Calculated properties

Compound & Symmetry & Theory & Cell volume (hexagonal axes) [Å³] & Number of formula units Z \\
\hline
Ca$_4$N$_2$BrI & R$\bar{3}$m, No. 166 & r2SCANh & 516.2 & 3 \\